r²SCAN predicts that Nb4AsP3 (C2) has a cell volume V of 261.3 Å³ and a number of formula units Z of 2.

r²SCAN gives Ca2Ni3AlP4 (P-4m2) a volume of the conventional unit cell (Z = 1) of 149.9 Å³.

vdW-DF2 gives Hf2BiN (R3m) a unit-cell volume (hexagonal axes, Z = 3) of 230.2 Å³ and a volume per atom of 19.19 Å³.

r²SCAN gives CuAl2Ru2 (P4/m) a unit-cell volume of 131.6 Å³, a number of formula units Z of 2 and a volume per atom of 13.16 Å³.